{"formula": "KTe₃Tl", "sg": "P1", "xc": "DFT (r2SCAN)", "net moment [μB/formula unit]": 0.00}
{"formula": "Ba₃NTl", "sg": "P6₃/mmc", "xc": "DFT (PBEsol)", "magnetic moment per formula unit [μB]": 0.00}
{"formula": "Rb2O2", "sg": "I41/amd", "xc": "DFT (r2SCAN)", "total magnetic moment per formula unit [μB]": 0.00}
{"formula": "SrRh3Si2", "sg": "Imma", "xc": "DFT (r2SCAN)", "net magnetic moment [μB per formula unit]": 0.00}
{"formula": "RbCeHgO3", "sg": "Amm2", "xc": "DFT (r2SCAN)", "remark": "the magnetic order is undecided", "net moment [μB/formula unit]": 0.00}
{"formula": "trigonal zirconium molybdate", "sg": "P-3m1", "xc": "hybrid DFT (HSE06)", "net magnetic moment [μB per formula unit]": 0.00}
{"formula": "orthorhombic CsH₃Mg", "xc": "DFT (r2SCAN)", "magnetic moment [μB per formula unit]": 0.00}
{"formula": "Na2SnSe2", "sg": "P-3m1", "xc": "r2SCAN+rVV10", "total magnetic moment [μB/formula unit]": 0.00}
{"formula": "CCl₁₄Zr₆", "sg": "Cmce", "xc": "r2SCAN+rVV10", "net moment [μB/formula unit]": 0.00}
{"formula": "alpha-barium pentafluoroaluminate", "xc": "DFT (r2SCAN)", "total magnetic moment [μB/formula unit]": 0.00}
{"formula": "Sc₆Si", "sg": "Pbcm", "xc": "DFT (r2SCAN)", "remark": "the magnetic order is undecided", "net moment per formula unit [μB]": 3.19}
{"formula": "EuBr₂ (europium(II) bromide)", "sg": "P4/n", "xc": "r2SCAN+rVV10", "magnetic moment per formula unit [μB]": 7.00}
{"formula": "GeSO4", "sg": "Pnma", "xc": "r2SCAN+rVV10", "net magnetic moment per f.u. [μB]": 0.00}
{"formula": "Bi₂Ge₂S₅", "sg": "Pm", "xc": "r2SCAN+rVV10", "total spin moment per formula unit [μB]": 0.00}
{"formula": "Th2Pd", "sg": "I4/mcm", "xc": "DFT (PBE)", "magnetic moment [μB per formula unit]": 0.00}
{"formula": "Ag₂Cl₇Sc", "sg": "P-1", "xc": "r2SCAN+rVV10", "total magnetic moment per formula unit [μB]": 0.00}
{"formula": "N₃TaTi", "sg": "R-3", "xc": "DFT (r2SCAN)", "net magnetic moment [μB per formula unit]": 0.00}
{"formula": "HfBe5", "sg": "P6/mmm", "xc": "DFT (r2SCAN)", "magnetic moment [μB/formula unit]": 0.00}
{"formula": "Mg₅O₁₂Zn₇", "sg": "Pm", "xc": "r2SCAN+rVV10", "total spin moment [μB/formula unit]": 0.00}
{"formula": "C₃Ta₂Ti₂", "sg": "C2/m", "xc": "DFT (r2SCAN)", "magnetic moment per formula unit [μB]": 0.00}
{"formula": "Ti10O13", "sg": "C2/m", "xc": "DFT (r2SCAN)", "magnetic moment [μB/formula unit]": 0.00}
{"formula": "Gd₂S₆Y₃", "sg": "C2/m", "xc": "DFT (r2SCAN)", "magnetic moment [μB/formula unit]": 0.00}
{"formula": "CoFe₂NiPd₂", "sg": "P4mm", "xc": "DFT-LDA", "remark": "another spin order may be lower", "net magnetic moment [μB/formula unit]": 8.82}
{"formula": "Cr₃MnSe₄", "sg": "P2/m", "xc": "DFT-LDA", "remark": "not the ground state", "net magnetisation [μB per formula unit]": 13.48}
{"formula": "FeGe2", "sg": "I4/mcm", "xc": "LAK", "remark": "other calculations of this phase find no net moment", "net magnetisation [μB per formula unit]": 1.90}
{"formula": "AgAsCu₂S₄", "sg": "I-4", "xc": "DFT (r2SCAN)", "net moment per formula unit [μB]": 0.00}
{"formula": "Al₂Ir₃Ti", "sg": "P4/mmm", "xc": "DFT (r2SCAN)", "magnetic moment [μB/formula unit]": 0.00}
{"formula": "Li₂Rh₂SbTlZr₂", "sg": "I-42d", "xc": "r2SCAN+rVV10", "magnetic moment per formula unit [μB]": 0.00}
{"formula": "KCaAs", "sg": "P-6m2", "xc": "r2SCAN+rVV10", "net magnetic moment [μB/formula unit]": 0.00}
{"formula": "AcOCl", "sg": "P4/nmm", "xc": "r2SCAN+rVV10", "total spin moment [μB per formula unit]": 0.00}
{"formula": "Na2NiBiF7", "sg": "Ima2", "xc": "DFT (r2SCAN)", "magnetic moment per formula unit [μB]": 0.00}
{"formula": "T2-Al₂C₂Mg", "xc": "r2SCAN+rVV10", "magnetic moment [μB/formula unit]": 0.00}